Calculated properties

PET-OMat-S (machine-learned potential) run on Ga1 In1 N6 Y4 (space group Cm, #8) finished: unit cell volume (24 atoms) = 387.0 Å³
r2SCAN run on Cu5 Mg6 Pt1 (space group Cmmm, #65) finished: unit cell volume = 366.0 Å³, number of atoms in the cell = 24
HSE06 run on B1 F5 Sr1 (space group Amm2, #38) finished: unit cell volume (Z = 2) = 177.1 Å³
PBEsol run on Ge6 Mg1 Rh4 (space group I-42m, #121) finished: unit cell volume (22 atoms) = 371.3 Å³
HSE06 run on ZnGaAlAs2S (space group Pmn21) finished: unit cell volume (12 atoms) = 263.4 Å³, volume per atom = 21.95 Å³
SevenNet-0 (machine-learned potential) run on Ge1 Ti1 V1 (space group Pmm2, #25) (remark: doubtful: it relaxed to a cell whose proportions differ from the given one's by over 8%) finished: unit cell volume = 91.05 Å³, number of formula units Z = 2
r2SCAN run on L10 NiCu (space group P4/mmm) finished: unit cell volume (2 atoms) = 21.73 Å³
MACE-MPA-0 (machine-learned potential) run on Ti2Rh2ZnGa (space group C2/m) finished: unit cell volume = 182.1 Å³, number of formula units Z = 2